First-principles data

r²SCAN+U run on Pu2BrCl3 (C2/m) finished: volume of the unit cell = 812.4 Å³, number of formula units Z = 4
EAM (force field) run on alpha-Ti (P63/mmc, hexagonal) finished: unit-cell volume (2 atoms) = 35.73 Å³, volume per atom = 17.86 Å³
DFT-PBEsol run on Al2Ga2PBi2Sb (C2) finished: cell volume V = 443.9 Å³, number of atoms in the cell = 16
DFT-PBEsol run on copper gallium aluminum oxide Cu2GaAlO4 (P2/m, monoclinic) finished: cell volume V (8 atoms) = 83.50 Å³
DFT-r2SCAN run on Co-Ga compound Co3Ga4 (R-3m, rhombohedral) finished: unit-cell volume (hexagonal axes) = 269.8 Å³, number of atoms in the cell = 21
PET-MAD-S 1.6 (machine-learned potential) run on Cu6V2S4Te3Se (Cm, monoclinic) finished: unit-cell volume (32 atoms) = 706.6 Å³
SCAN run on zinc cadmium tin oxide ZnCdSn2O6 (Cm, monoclinic) finished: unit cell volume (20 atoms) = 259.5 Å³
r²SCAN+rVV10 run on rubidium cadmium zinc selenide Rb2CdZn2Se4 (C2/m, monoclinic) finished: conventional cell volume (18 atoms) = 481.1 Å³
DFT-PBE run on barium titanium ruthenium oxide Ba2TiRuO6 (Fm-3m, cubic) finished: unit-cell volume (Z = 4) = 525.7 Å³
DFT (LDA) run on Lu (P63/mmc) finished: unit cell volume (2 atoms) = 51.91 Å³
r²SCAN+rVV10 run on magnesium molybdenum oxide MgMoO4 (I41/amd, tetragonal) finished: unit cell volume (Z = 4) = 296.7 Å³, volume per atom = 12.36 Å³
DFT-PBE run on Sn-Al compound SnAl4 (I4/mmm, tetragonal) finished: unit cell volume (10 atoms) = 190.8 Å³
DFT-PBE run on Pr2Te4O11 (C2/c, monoclinic) finished: unit cell volume (Z = 4) = 1112 Å³
DFT-PBE run on Sb4Se3Te3 (C2/m, monoclinic) finished: cell volume V = 639.9 Å³, number of formula units Z = 2, volume per atom = 31.99 Å³
AM05 run on tungsten aluminum oxide WAlO4 (P21/c, monoclinic) finished: conventional cell volume = 122.2 Å³, number of formula units Z = 2
DFT-PBEsol run on cobalt manganese phosphide CoMnP (P-62m, hexagonal) finished: unit-cell volume (9 atoms) = 97.66 Å³, volume per atom = 10.85 Å³